{"compound": "Ag2 Ga1 S4 Zn1", "space_group": "I-4", "method": "DFT (r2SCAN)", "bulk modulus K [GPa]": 69}
{"compound": "Fe5Nb(PO4)6", "space_group": "R3", "method": "r2SCAN+U", "bulk modulus K [GPa]": 136}
{"compound": "Pd3 Pr1 S4", "space_group": "Pm-3n", "method": "DFT (r2SCAN)", "bulk modulus K [GPa]": 111}
{"compound": "Be2 Pd1 Ru1", "space_group": "Pmma", "method": "DFT-PBEsol", "bulk modulus K [GPa]": 213}